Formula  Symmetry  System  Functional  Remark  Result
Ba$_2$GeAs$_2$  P2$_1$/c, monoclinic  arsenic-site sulfur, 4e Wyckoff site, (x, y, z) = (0.24, 0.6, 0.66)  r2SCAN+rVV10 with HSE06 band edges  further charges may be stable  transition level above valence band (+1/-1) 0.61 eV; transition level below conduction band (+1/-1) 0.30 eV
NaCN  Cc, monoclinic  at a pressure of 0.5 GPa  GGA-PBEsol  -  mean electron mass 0.92 electron masses